DFT results

(001)-oriented K2NiF4-type RuBa2O4 surface (I4/mmm) by r²SCAN → surface energy 0.47 J/m²
ZrAgZn (P63/mmc), (10-13) surface by r²SCAN → surface energy 1.49 J/m²
(010)-oriented intermetallic BaPt2InSn surface (P21/m), 7.0 Å thick by WC (remark: doubtful: it includes the strain energy of another functional's geometry) → surface energy 0.97 J/m²
NbS4 (C2/c), (010) surface, ending in S over 2 S by r2SCAN+rVV10 → surface energy 0.16 J/m²
(210)-oriented Hg4Se3S surface (Pmn21) by r2SCAN+rVV10 (remark: perhaps lowered by a distortion) → surface energy 0.27 J/m²
Rb2TeBr6 (rubidium hexabromotellurate) (I4/m), (101) slab, 18.6 Å thick by HSEsol (remark: doubtful: it includes the strain energy of another functional's geometry) → surface energy 0.05 J/m²
hafnium zirconium nitride (HfZr3N2) (P-3m1), (20-21) slab by r²SCAN → surface energy 1.62 J/m²
(110)-oriented Pb6S5Te surface (P2/m), 7.3 Å thick by HSE06 → surface energy 0.27 J/m²
(100)-oriented intermetallic La3Ni4Ga2 surface (C2/m), terminated by a half-occupied layer of La, with Ni beneath by r²SCAN → surface energy 1.07 J/m²
molybdenum aluminum boride (Mo2AlB2) (P4/mbm), (221) slab by r²SCAN → surface energy 2.94 J/m²
titanium tin oxide (TiSnO4) (Cmmm), (010) slab by r²SCAN → surface energy 1.03 J/m²
(101)-oriented Ca2LiIBr2ClF surface (P21/m) by r2SCAN+rVV10 (remark: perhaps lowered by a distortion) → surface energy 0.22 J/m²
thorium cadmium carbide (Th3Cd2C) (P4132), (210) slab by r²SCAN → surface energy 1.13 J/m²
DyNiBi (F-43m), (110) surface, ending in DyNiBi over DyNiBi by r²SCAN → surface energy 1.24 J/m²
ZnPo (zinc polonide) (F-43m), (100) slab by r2SCAN+rVV10 → surface energy 0.43 J/m²
trigonal kalsilite (AlKSiO4), (11-20) slab by r2SCAN+rVV10 → surface energy 1.64 J/m²
(001)-oriented intermetallic Ru4Ni3 surface (C2/m), 7.6 Å thick by r²SCAN → surface energy 2.78 J/m²
(71-1)-oriented Nb4Ca3O12F2 surface (C2/c) by r²SCAN → surface energy 0.89 J/m²
CdHgTe2 (P3m1), (11-20) surface, 4.6 Å film by HSE06 → surface energy 0.12 J/m²
(0001)-oriented intermetallic Mo2Cr surface (P-3m1), 5.3 Å thick by r²SCAN → surface energy 3.03 J/m²
Y3ZrO6 (R-3), (0001) surface by r2SCAN+rVV10 (remark: may be polar) → surface energy 1.27 J/m²
BeF2 (beryllium fluoride) (R-3m), (0001) slab by r2SCAN+rVV10 → surface energy 0.21 J/m²
(11-20)-oriented intermetallic MnFe3Ni surface (R3m), 6.1 Å thick by PBEsol (remark: doubtful) → surface energy 3.03 J/m²
(01-13)-oriented Zr2CaCN2 surface (P-3m1) by r²SCAN → surface energy 1.52 J/m²
Cr3Mn2 (I4/mmm), (001) surface by r2SCAN+rVV10 → surface energy 2.45 J/m²
(001)-oriented intermetallic IrNi2 surface (I4/mmm), 20.6 Å thick by r2SCAN+rVV10 (remark: doubtful: it includes the strain energy of another functional's geometry) → surface energy 2.69 J/m²
(10-10)-oriented intermetallic Tm3NiRhIn4 surface (P-6), spin polarisation off by r2SCAN+rVV10 → surface energy 1.46 J/m²
Bi2RuO6 (C2/m), (001) surface, ending in Bi over O by r²SCAN → surface energy 0.51 J/m²
titanium tin oxide (Ti2SnO6) (Pbcn), (310) slab by r2SCAN+U+rVV10 → surface energy 1.49 J/m²
yttrium iridium silver carbide (Y2IrAgC) (P4/mmm), (110) slab, terminated by a half-occupied layer of Y, with IrAgC beneath by r²SCAN → surface energy 1.72 J/m²
V3Be2Si (Cmcm), (010) surface by r²SCAN → surface energy 2.74 J/m²
BaAgP (P63/mmc), (10-11) surface, ending in half a plane of Ba over Ag by r2SCAN+rVV10 → surface energy 0.88 J/m²